Simulation summary

TlBa2MnCl8 [P-1]
functional: r2SCAN+U+rVV10
electron density-of-states effective mass: 7.6 m0
CB effective density of states at room temperature: 5.2e+20 cm⁻³
energy of the next same-spin conduction band above the lowest conduction band: 3.24 eV
energy separation to the opposite-spin conduction band minimum: 2.37 eV
hole effective mass: 1.8 m0
valence-band density-of-states effective mass: 6.1 m0

C16H20Cl2NiO10 [P-1, #2]
functional: r2SCAN+rVV10
electron density-of-states effective mass: 6.5 m0
CB effective density of states at room temperature: 4.2e+20 cm⁻³
energy of the next same-spin conduction band above the lowest conduction band: 0.07 eV
energy separation to the opposite-spin conduction band minimum: 0.15 eV
hole effective mass: 5.3 m0
valence-band density-of-states effective mass: 5.6 m0

CsNaSnF6 [Pbcn, #60]
functional: r2SCAN
electron density-of-states effective mass: 0.67 m0
CB effective density of states at room temperature: 1.4e+19 cm⁻³
E_CB2 − E_CB1: 0.47 eV
valence-band density-of-states effective mass: 17 m0
300 K effective density of valence-band states N_V: 1.7e+21 cm⁻³
valence-band separation E_v1 − E_v2: 0.00 eV

RbNaCdSe2 [P3m1, #156]
functional: r2SCAN+rVV10
electron density-of-states effective mass: 0.19 m0
CB effective density of states at room temperature: 2.1e+18 cm⁻³
E_CB2 − E_CB1: 2.94 eV
hole effective mass: 2.2 m0
valence-band density-of-states effective mass: 4.2 m0
300 K effective density of valence-band states N_V: 2.1e+20 cm⁻³